Computed values

| Compound | Symmetry | System | Method | Result | observed |
|---|---|---|---|---|---|
| tetragonal copper titanium telluride (Cu4TiTe4) | I-42m | 8 GPa | TPSS | calculated band gap 0.84 eV | - |
| BN | F-43m | Si on B's site next to interstitial H | HSE06 hybrid DFT | net spin moment (charge +2) 0 μB; net spin moment (charge 0) 0 μB | - |
| InAsP (P content 25%)–InAsP (P content 43.75%) heterointerface on a (001) InAs0.5625P0.4375 substrate | - | - | HSE06 + spin-orbit coupling | electron barrier from the first layer into the second 0.079 eV; hole barrier from the first layer into the second 0.111 eV; calculated first layer's gap 0.551 eV; calculated second layer's gap 0.741 eV | - |
| triclinic Cu(SCN)2(101) surface | P-1 | Cu(SCN)2 termination above Cu(SCN)2, from the bulk band edges | r2SCAN+rVV10 | surface ionization energy 6.40 eV | - |
| cubic BaZrO3(110)/tetragonal ZrO2(001) heterojunction, coincidence cell 3 | - | - | r2SCAN+rVV10 with HSE06 band edges | valence offset (film less substrate) 0.101 eV; conduction offset (film less substrate) -0.912 eV | - |
| Nd3Ga3Ge2O10S3 | P-62c | - | B3LYP | formation energy -2.32 eV/atom | - |
| rhombohedral Al2O3(0001)/trigonal HfS2(0001) heterojunction | - | - | r2SCAN+rVV10 with HSE06 band edges | valence offset (film less substrate) -0.637 eV; conduction offset (film less substrate) 5.71 eV | - |
| YPdAu2 | Pmmn | (021) surface | r2SCAN meta-GGA | surface energy 1.19 J/m2 | - |
| monoclinic Tl2PuO2Cl4 | C2/m | - | r2SCAN+rVV10 | net magnetic moment 0.22 μB/atom | - |
| Zr5Sb3O | P63/mcm | - | r2SCAN meta-GGA | absorption of a small sphere in water (400 to 700 nm) 17 μm²/μm³; absorption of a small sphere in water (700 to 1350 nm) 4.5 μm²/μm³ | - |
| tetragonal Cs-In compound Cs2In3 | I4/mmm | - | r2SCAN meta-GGA | shear modulus 12.0 GPa; Young's modulus 29.2 GPa; Poisson ratio 0.22; density 4.97 g/cm³; hydrostatic bulk modulus 17.2 GPa; universal anisotropy index 0.76 | - |
| rhombohedral zinc nickel oxide (ZnNi4O8) | R-3m | - | r2SCAN+U shifted to the HSE06 gap | calculated onset above band gap 0.68 eV; onset of direct absorption at 10 per μm 3.02 eV; direct absorption at 589 nm 0.71 per μm; efficiency of an ideal solar cell 0.5 μm thick by direct absorption 12.8 % | - |
| trigonal Ca3SeS2 | P-3m1 | temp. 300 K | r2SCAN meta-GGA | lattice thermal conductivity 10 W/(m K); isotopically pure lattice thermal conductivity 11 W/(m K); lattice thermal conductivity in 100 nm grains 7.0 W/(m K); lattice thermal diffusivity 6.4 mm²/s; isochoric heat capacity 1.61 MJ/(m³ K); heat capacity weighted anharmonic linewidth percent of frequency 0.75 | - |
| tetragonal Sc-Pd-Al compound Sc2PdAl8 | P4/mmm | - | r2SCAN meta-GGA | electron phonon coupling lambda 0.25; three lowest branches share of lambda 12 %; superconducting temperature 0.00 K; superconducting temperature anisotropic 0.00 K; Sommerfeld coefficient with phonon enhancement 9.4 mJ/(K² mol of formula units); states of both spins at Fermi level 0.29 per eV per atom | - |
| tetragonal lanthanum cobalt copper nitride (La2CoCuN) | P4/mmm | - | r2SCAN meta-GGA | calculated band gap 0.00 eV | - |
| orthorhombic Sc-Ti-Ni compound Sc2TiNi2 | Immm | - | r2SCAN meta-GGA | mean Bader charge (Sc) 1.45 e; mean Bader charge (Ti) 0.62 e; mean Bader charge (Ni) -1.77 e | - |
| orthorhombic Cu3NbSe2S2 | Cmm2 | - | r2SCAN meta-GGA | isochoric specific heat at 298 K 0.363 J/(g K) | - |
| orthorhombic La-Rh-Al compound La2Rh2Al | Cmce | - | r2SCAN meta-GGA | plasma frequency 3.14 eV; rms Fermi velocity 3.11 ×10⁵ m/s; resistivity times mean free path 16.7 ×10⁻¹⁶ Ω m²; lowest plasma frequency 2.97 eV; highest plasma frequency 3.27 eV; resistivity times mean free path along best axis 15.5 ×10⁻¹⁶ Ω m² | - |
| trigonal Pt5Se6Te4 | P3m1 | +0.75% uniaxial strain parallel to [11-20] | HSEsol | calculated band gap 0.00 eV | - |
| tetragonal tantalum vanadium platinum nitride (TaV2PtN) | P4/mmm | - | r2SCAN meta-GGA | volume 13.2 Å³/atom | - |
| K8P2Po | Immm | - | r2SCAN + spin-orbit coupling | valence spin splitting 0.00 meV; valence spin splitting coefficient α 0.00 eV Å; conduction spin splitting 0.00 meV; conduction spin splitting coefficient α 0.00 eV Å | - |
| hexagonal potassium samarium oxide (KSmO2) | P6_3/mmc | - | r2SCAN+rVV10 | density 5.46 g/cm³; energy above competing phases 5 meV/atom | KSmO2 (α-NaFeO2 type, R-3m): density = 5.45 g/cm³ (X-ray density) |
| Ti4TaC4 | I4/m | - | r2SCAN meta-GGA | quadrupole coupling size (Ta) 4860 MHz; highest NQR line (Ta) 1041 MHz; field gradient Vzz (C) -0.56 ×10²¹ V/m²; field gradient's asymmetry (C) 0.13 | - |
| cubic K2NpSbO6 | Fm-3m | - | r2SCAN meta-GGA | formation energy -2.38 eV/atom | - |
| SrMn7O12 | Im-3 | - | r2SCAN meta-GGA | shear modulus 91 GPa; Young's modulus 238 GPa | - |
| hexagonal chromium nitride (Cr5N6) | P6_3/mcm | - | HSE06 hybrid DFT | calculated least direct gap 0.43 eV | - |
| Ca2CuRh3O8 | Cm | - | r2SCAN meta-GGA | elastic constant (C11) 208 GPa; elastic constant (C12) 125 GPa; elastic constant (C13) 80.1 GPa; elastic constant (C22) 258 GPa; elastic constant (C23) 89.4 GPa; elastic constant (C33) 168 GPa | - |
| trigonal barium aluminum plutonium oxide (Ba3Al2PuO8) | P-3m1 | - | r2SCAN+U | electrons per atom (filled shells, Pu 5f) 4.8; band centre from the valence band top (filled shells, Pu 5f) -1.35 eV; electrons per atom (filled shells, O 2p) 5.1; band centre from the valence band top (filled shells, O 2p) -2.29 eV | - |
| tetragonal silver magnesium indium telluride (AgMg2InTe4) | I-42m | - | HSE06 + spin-orbit coupling | undoped conductivity over relaxation time (a, 900 K) 6.2e-05 ×10¹⁸ per Ω m s; undoped conductivity over relaxation time (c, 900 K) 5.1e-05 ×10¹⁸ per Ω m s | - |
| monoclinic calcium gold silicide (Ca2Au3Si) | Cm | - | r2SCAN meta-GGA | mean Bader charge (Ca) 1.44 e; mean Bader charge (Au) -1.03 e; mean Bader charge (Si) 0.21 e | - |
| rhombohedral calcium manganese tin oxide (CaMn2SnO6) | R3 | - | r2SCAN+U | bulk modulus 148 GPa | - |
| Ti2VSi2Ge | Cmmm | - | MACE-MPA-0 (machine-learned potential) | volume 14.6 Å³/atom | - |